DFT results

InAlSb2 (P-4m2) by TPSS -> unit cell volume 130.8 Å³, number of formula units Z 1